Simulation summary

r2SCAN, quasi-harmonic to first order gives N<sub>3</sub>Sc<sub>2</sub>Ti (No. 139) a mean linear thermal expansion coefficient at room temperature from r2SCAN of 8.1 ×10⁻⁶ K⁻¹, an average linear thermal expansion coefficient from 300 to 1000 K calculated with r2SCAN of 9.6 ×10⁻⁶ K⁻¹, an average Grüneisen parameter at room temperature (r2SCAN) of 1.89 and a thermal pressure coefficient αK_T at room temperature calculated with r²SCAN of 5.50 MPa/K.